Calculated properties

We ran DFT (r2SCAN) on monoclinic ZrTiGe2N5 in P21/m and found that its unit cell volume (Z = 2) is 208.8 Å³.
We ran r2SCAN+rVV10 on tetragonal Cs2PbHgTe4 in I-42m and found that its unit cell volume (16 atoms) is 626.1 Å³.
When monoclinic WCo3B4 in Pm is calculated with DFT (r2SCAN), the unit cell volume (8 atoms) is 67.84 Å³.
We ran BEEF-vdW on TiNb2C2 in R-3m and found that its unit cell volume (hexagonal axes) is 188.6 Å³ and its number of formula units Z is 3.
When tetragonal Y4AgZn in P4/mmm is calculated with DFT (r2SCAN), the unit cell volume (Z = 1) is 162.0 Å³.
We ran MACE-MPA-0 (machine-learned potential) on monoclinic dilead trioxide in P21/c and found that its cell volume V is 327.9 Å³ and its number of formula units Z is 4.
When Pb2AlBiO6 in Fm-3m is calculated with SevenNet-l3i5 (machine-learned potential), the cell volume V is 531.3 Å³, the number of atoms in the cell is 40 and the volume per atom is 13.28 Å³.
When monoclinic Sb2Ga2S5Se in C2 is calculated with vdW-DF-cx, the unit cell volume is 498.9 Å³, the number of formula units Z is 2 and the volume per atom is 24.95 Å³.
When orthorhombic Gd3CuO6 in Cmc21 is calculated with r2SCAN+U, the unit cell volume (Z = 4) is 551.6 Å³.
We ran BEEF-vdW on trigonal SnSi3Ge4 in P3m1 and found that its conventional cell volume is 192.4 Å³ and its number of atoms in the cell is 8.
When orthorhombic SrCrNiP2 in F222 is calculated with MACE-MPA-0 (machine-learned potential), the unit cell volume is 355.1 Å³ and the number of atoms in the cell is 20.
When tetragonal Ga4Sn3Pb in I-42m is calculated with DFT-PBEsol, the unit cell volume is 371.2 Å³ and the number of atoms in the cell is 16.